Simulation summary

crystal  symmetry  functional  result
cubic ordered Zr0.75Ti0.25S2  P-43m  LAK  volume of the conventional unit cell 250.2 Å³; number of atoms in the cell 12; volume per atom 20.85 Å³
monoclinic Sr4Ti5O14  C2/m  r²SCAN+U  volume of the conventional unit cell (46 atoms) 546.9 Å³
TiH2Se4  P21  r²SCAN+D4  volume of the conventional unit cell 289.4 Å³; number of atoms in the cell 14; volume per atom 20.67 Å³
PbNbS2  P63/mmc  r²SCAN+rVV10  volume of the conventional unit cell 173.4 Å³; number of atoms in the cell 8; volume per atom 21.68 Å³
W4Hf3Si5  Cm  PET-MAD-S 1.6 (machine-learned potential)  volume of the conventional unit cell (Z = 2) 396.7 Å³
hexagonal LiBeSb  P6_3mc  HSEsol  volume of the conventional unit cell (Z = 2) 98.40 Å³; volume per atom 16.40 Å³
tetragonal MgZn2Al  P4/mmm  DFT-r2SCAN  volume of the conventional unit cell (Z = 1) 65.00 Å³
tetragonal PbSnSeTe  P4/mmm  DFT-PBE  volume of the conventional unit cell 128.8 Å³; number of formula units Z 1; volume per atom 32.19 Å³
monoclinic ordered LiBiSe0.5S0.5  Pm  DFT-r2SCAN  volume of the conventional unit cell 156.6 Å³; number of atoms in the cell 6; volume per atom 26.10 Å³
tetragonal PbSbO2I  I4mm  SevenNet-0 (machine-learned potential)  volume of the conventional unit cell 220.2 Å³; number of formula units Z 2
hexagonal AgBiCdF6  P-6  r²SCAN+rVV10  volume of the conventional unit cell 115.6 Å³; number of atoms in the cell 9
rhombohedral copper monoiodide  R3m  optB88-vdW  volume of the conventional unit cell (hexagonal axes) 669.9 Å³; number of formula units Z 12; volume per atom 27.91 Å³
LuMoO4  C2/c  r²SCAN+rVV10  volume of the conventional unit cell (24 atoms) 278.6 Å³
cubic HfIrAuIn  F-43m  rMS-RPBEl  volume of the conventional unit cell (16 atoms) 286.6 Å³
orthorhombic ordered HgPbTe1.5Se0.5  Fmm2  DFT-PBEsol  volume of the conventional unit cell (32 atoms) 1232 Å³
tetragonal CsGeClI2  P4/mmm  DFT-PBEsol  volume of the conventional unit cell (5 atoms) 181.4 Å³; volume per atom 36.28 Å³